Computed values

r2SCAN+rVV10 gives SnCa (Cmcm) a total spin moment of 0.00 μB/formula unit.
r2SCAN+rVV10 predicts that InScMgSe₄ (Imma) has a total spin moment of 0.00 μB/formula unit.
r²SCAN gives Zr2Ir (Pnma) a total spin moment of 0.00 μB/formula unit.
GGA-PBE predicts that CuNi₅Te₂ (I4/mmm) has a total spin moment of 0.49 μB/formula unit.